Crystal & Symmetry & Theory & Result \\
\hline
orthorhombic CuRuF$_5$ & Imm2 & r²SCAN & energy above the convex hull 90 meV/atom; atomization energy per atom 3.85 eV atom⁻¹; electronic DOS g(E$_F$) 0.38 per eV per atom; γ$_{band}$ 6.30 mJ/(mol K²); density ρ 4.48 g/cc \\
monoclinic HfTi$_2$Ni$_2$Pd$_2$As$_4$ & Pm & r²SCAN & energy above the convex hull 38 meV/atom; atomization energy per atom 4.82 eV atom⁻¹; electronic DOS g(E$_F$) 0.18 per eV per atom; γ$_{band}$ 4.7 mJ/(mol K²); density ρ 8.57 g/cc; energy of formation including the spin-orbit interaction -0.753 eV atom⁻¹ \\
cubic MgMoRu$_2$ & Fm$\bar{3}$m & r²SCAN & energy above the convex hull 0.0 meV/atom; atomization energy per atom 5.09 eV atom⁻¹; electronic DOS g(E$_F$) 0.16 per eV per atom; γ$_{band}$ 1.48 mJ/(mol K²); density ρ 9.24 g/cc \\
orthorhombic Ti$_5$H$_6$ & Immm & r²SCAN & energy above the convex hull 11 meV/atom; atomization energy per atom 3.85 eV atom⁻¹; electronic DOS g(E$_F$) 0.42 per eV per atom; γ$_{band}$ 10.8 mJ/(mol K²); density ρ 4.04 g/cc \\
monoclinic TiPtSi & P2$_1$/m & r²SCAN & energy above the convex hull 16 meV/atom; atomization energy per atom 6.06 eV atom⁻¹; electronic DOS g(E$_F$) 0.37 per eV per atom; γ$_{band}$ 2.58 mJ/(mol K²); density ρ 10.14 g/cc; energy of formation including the spin-orbit interaction -1.044 eV atom⁻¹ \\
monoclinic Ba$_3$Ag$_4$Ge$_2$ & C2/m & r²SCAN & energy above the convex hull 47 meV/atom; atomization energy per atom 3.21 eV atom⁻¹; electronic DOS g(E$_F$) 0.49 per eV per atom; γ$_{band}$ 10.44 mJ/(mol K²); density ρ 6.21 g/cc \\
monoclinic Zr$_2$ZnGa & P2$_1$/m & r²SCAN & energy above the convex hull 45 meV/atom; atomization energy per atom 4.41 eV atom⁻¹; electronic DOS g(E$_F$) 0.79 per eV per atom; γ$_{band}$ 7.40 mJ/(mol K²); density ρ 6.94 g/cc \\
tetragonal YIr$_2$GaSi & P4/nmm & r²SCAN & energy above the convex hull 0.0 meV/atom; atomization energy per atom 6.22 eV atom⁻¹; electronic DOS g(E$_F$) 0.54 per eV per atom; γ$_{band}$ 6.35 mJ/(mol K²); density ρ 11.09 g/cc; energy of formation including the spin-orbit interaction -1.028 eV atom⁻¹ \\